Computed values

We ran r2SCAN+SOC on valence-band holes in TiSi2O6 (space group #15) and found that its Seebeck coefficient at 600 K and a carrier concentration of 1e+18 cm⁻³ is 750 uV/K, its Seebeck coefficient at 600 K and a carrier concentration of 1e+19 cm⁻³ is 552 uV/K, its Seebeck coefficient at 600 K and a carrier concentration of 1e+20 cm⁻³ is 354 uV/K and its Seebeck coefficient at 600 K and a carrier concentration of 1e+21 cm⁻³ is 161 uV/K.
We ran r2SCAN+SOC on valence-band holes in PdNa2F4 (space group #14) and found that its Seebeck coefficient at 600 K and a carrier concentration of 1e+18 cm⁻³ is 785 uV/K, its Seebeck coefficient at 600 K and a carrier concentration of 1e+19 cm⁻³ is 587 uV/K, its Seebeck coefficient at 600 K and a carrier concentration of 1e+20 cm⁻³ is 388 uV/K and its Seebeck coefficient at 600 K and a carrier concentration of 1e+21 cm⁻³ is 185 uV/K.